cubic Na2LiCuF6 (Fm-3m)
functional: DFT (r2SCAN)
conventional cell volume: 442.0 Å³
number of atoms in the cell: 40

hexagonal BiSe (P6_3mc)
functional: vdW-DF-C09
unit-cell volume: 123.8 Å³
number of atoms in the cell: 4

orthorhombic C14H8Se2 (Pbca)
functional: PET-OMat-S+D3(BJ) (machine-learned potential)
cell volume V (96 atoms): 1100 Å³

triclinic Y5AlTiSi5O21 (P1)
functional: PBE0
unit cell volume: 415.1 Å³
number of atoms in the cell: 33

rhombohedral RaPbSe2 (R-3m)
functional: vdW-DF-cx
volume of the conventional unit cell (hexagonal axes, Z = 3): 401.4 Å³

C15 Al2La
functional: DFT-PBEsol
volume of the conventional unit cell (Z = 8): 523.7 Å³

tetragonal Hg2SnGeAs4 (I-4)
functional: MACE-MPA-0+D3(BJ) (machine-learned potential)
volume of the unit cell: 431.6 Å³
number of formula units Z: 2
volume per atom: 26.97 Å³

hexagonal NbS2 (P6_3/mmc)
functional: GFN1-xTB (tight binding)
cell volume (6 atoms): 93.64 Å³